Computed values

r²SCAN+rVV10 run on Tl3Hg2PaSe6 [C2/m] finished: unit cell volume (Z = 2) = 693.8 Å³
revTPSS run on ClO8Pb2Se2V [P21] finished: unit cell volume (Z = 2) = 447.2 Å³
DFT-LDA run on Mo3SeS5 [Cm] finished: unit cell volume (18 atoms) = 311.5 Å³, volume per atom = 17.30 Å³
PET-OMAD-S (machine-learned potential) run on Y3PbS4 [Pm-3m] finished: cell volume V = 173.5 Å³, number of formula units Z = 1, volume per atom = 21.69 Å³
DFT (PBEsol) run on Li2S4SiZn [C2] finished: volume of the conventional unit cell (16 atoms) = 304.9 Å³
DFT (r2SCAN) run on osmium tetraphosphide (OsP4) [C2221] finished: volume of the unit cell = 312.7 Å³, number of atoms in the cell = 20, volume per atom = 15.63 Å³
optB86b-vdW run on lanthanum nitride (LaN) [R3m] finished: conventional cell volume (hexagonal axes, 6 atoms) = 110.8 Å³
DFT (r2SCAN) run on BrCl5Cs2Sn2 [Cm] finished: unit cell volume = 692.2 Å³, number of formula units Z = 2
DFT (r2SCAN) run on ZnIn2GeN4 [I-42m] finished: volume of the conventional unit cell (16 atoms) = 214.1 Å³
DFT (r2SCAN) run on Ba2Cr3RuAs4 [C2/m] finished: volume of the unit cell = 898.8 Å³, number of atoms in the cell = 40
r²SCAN+rVV10 run on AgAlTe4Zn2 [I-42m] finished: conventional cell volume (16 atoms) = 466.6 Å³, volume per atom = 29.16 Å³
DFT (r2SCAN) run on Ge2Y [C2/m] finished: unit cell volume (Z = 4) = 262.7 Å³